Formula	Space group	Functional	Field gradient Vzz (Ti) [×10²¹ V/m²]	Field gradient's asymmetry (Ti)	Quadrupole coupling size (Ti) [MHz]	Highest NQR line (Ti) [MHz]	Field gradient Vzz (Ga) [×10²¹ V/m²]	Field gradient's asymmetry (Ga)
orthorhombic Ti2Rh5Ga	Pbam	r²SCAN	-0.95	0.23	5.65	1.20	3.57	0.52